First-principles data

## melt-quenched amorphous Sb37Ge31Te27Se5
r2SCAN+rVV10 results
remark: a learned potential made the glass
cv (harmonic, 500 K): 0.233 J/(g K)
cv (harmonic, 600 K): 0.233 J/(g K)

## hexagonal CsKS (P6_3/mmc)
MACE-MPA-0 (machine-learned potential) results
lowest optical phonon frequency at Γ (imaginary shown as negative): 40.37 1/cm

## orthorhombic BiGd3O4Br4 (Amm2)
r2SCAN+rVV10 results
m*_DOS,h: 5.7 m₀
effective density of states for holes at T = 300 K: 3.4e+20 per cm³
ΔE to next VB (same spin): 0.01 eV

## tetragonal SnV4Ta3 (P4/mmm), neutral antisite Sn on the vanadium sublattice (Sn_V), 32-atom cell, from the pure elements
GGA-PBEsol results
formation energy E_f: 1.03 eV

## triclinic Y3SbO7 (P-1)
r²SCAN results
remark: without LO-TO splitting
highest-frequency Γ mode without LO–TO splitting: 783 1/cm

## TiCoGa5 (P4/mmm)
r²SCAN results
bulk modulus B: 122 GPa

## monoclinic CdMg2Se3 (Cc), Mg-site vacancy (VMg), site 4a at 0 0.08 0
r2SCAN+rVV10 with HSE06 band edges results
(2−/1−) double acceptor level above the valence band: 1.78 eV
(2−/1−) double acceptor level below the conduction band: 1.10 eV

## BaNiRuP2 (I-4m2)
r²SCAN results
R at λ = 450 nm: 34 %
R at λ = 550 nm: 38 %
R at λ = 633 nm: 44 %
R at λ = 650 nm: 45 %

## CaFeSbO5 (C2/c)
HSE results
electronic contribution to the dielectric constant: 3.70
RI: 1.92
optical birefringence: 0.105
electronic zero-frequency reflectivity R(0): 0.100
electronic polarizability: 11.8 Å³ per formula unit

## Mg6CdZnO8 (P4/mmm), electrons
r2SCAN with spin–orbit coupling results
thermoelectric power (TEP) at 900 K with doping of 1e+18 per cubic centimetre: -499 uV/K
thermoelectric power (TEP) at 900 K with doping of 1e+19 per cubic centimetre: -303 uV/K
thermoelectric power (TEP) at 900 K with doping of 1e+20 per cubic centimetre: -129 uV/K

## monoclinic ScSr2SbO6, antisite Sr on the Sc sublattice (SrSc)
r2SCAN with HSE06 band edges results
remark: further charges may be stable
free-to-bound emission linewidth at 300 K (electron capture in charge state 0): 0.75 eV

## orthorhombic GeO (Pca2_1), N at the O position (NO)
HSE results
remark: further charges may be stable
(1−/0) acceptor level above the valence band: 0.38 eV
(1−/0) acceptor level below the conduction band: 2.34 eV